{"compound": "EuKPSe4", "space_group": "P21/m", "method": "rev-vdW-DF2", "net moment per formula unit [μB]": 6.91}